First-principles data

According to r2SCAN+rVV10, indium triiodide (R3̄, No. 148) has a formation energy of -0.62 eV per atom. Measurements on InI3 (P21/c) find a formation enthalpy of -238 kJ/mol (298 K). At the r2SCAN+rVV10 level, Pt₃BrCl₅ (C2/m, No. 12) shows a formation energy of -0.53 eV per atom. According to PBE, OsSbTe (P2₁/c, No. 14) (no spin) has a formation energy of -0.06 eV per atom. According to r2SCAN, Sc2Ni3Ge (P63/mmc) has a formation energy of -0.66 eV per atom. According to r2SCAN+rVV10, Na₄BaBi₂ intermetallic (R3m, No. 160) has a formation energy of -0.64 eV per atom. At the r2SCAN+rVV10 level, the mercury chloride Hg₃Cl₂ (C2/m, No. 12) shows a formation energy of -0.57 eV per atom. According to PBE0, the barium zirconium fluoride BaZr₂F₁₀ (C2/c, No. 15) has a formation energy of -3.99 eV per atom. According to r2SCAN+U, BeMo₂O₁₆P₄ (P4̄2₁c, No. 114) has a formation energy of -2.34 eV per atom. According to r2SCAN, rubidium tantalate (Amm2, No. 38) has a formation energy of -2.83 eV per atom. According to r2SCAN, gallium orthophosphate (I4̄, No. 82) has a formation energy of -2.31 eV per atom. Measurements on GaPO4 (trigonal, P3121) find a formation enthalpy of -1413 kJ/mol. At the r2SCAN level, Ca₃FeS₄O₁₆ (Pmm2, No. 25) shows a formation energy of -2.12 eV per atom. At the r2SCAN level, Tc₂Al intermetallic (I4/mmm, No. 139) shows a formation energy of -0.46 eV per atom. At the r2SCAN+rVV10 level, rhenium selenide sulfide (P1̄, No. 2) shows a formation energy of -0.57 eV per atom. According to r2SCAN+rVV10, ZnSiSbAs (I2₁2₁2₁, No. 24) has a formation energy of -0.10 eV per atom. According to r2SCAN+rVV10, zirconium(IV) chloride (Pca2₁, No. 29) has a formation energy of -2.16 eV per atom. Experimentally, ZrCl4 (P2/c) has a formation enthalpy of -980.5 kJ/mol (single crystal, 298 K). At the r2SCAN level, the barium lanthanum cobalt arsenide BaLaCo₄As₄ (P4/mmm, No. 123) shows a formation energy of -0.69 eV per atom. At the r2SCAN+U level, KGe2V3O9 (Cmcm) shows a formation energy of -2.28 eV per atom. According to PBE, NiPtAl2 (Fm-3m) has a formation energy of -0.81 eV per atom. According to r2SCAN+rVV10, Rb₂GeBr₂Cl₂ (I4/mmm, No. 139) has a formation energy of -1.54 eV per atom. At the r2SCAN+U level, nickel(II) tellurite (Pnma, No. 62) shows a formation energy of -1.18 eV per atom. According to r2SCAN+rVV10, yttrium oxide hydroxide (Pmn2₁, No. 31) has a formation energy of -2.88 eV per atom. At the r2SCAN+rVV10 level, the cerium mercury fluoride CeHg₂F₈ (I4̄2m, No. 121) shows a formation energy of -2.69 eV per atom. At the r2SCAN+D4 level, Cd₂OF₂ (P4̄m2, No. 115) shows a formation energy of -1.88 eV per atom. According to r2SCAN, the scandium aluminum nitride Sc₃Al₂N₄ (P3m1, No. 156) has a formation energy of -1.69 eV per atom.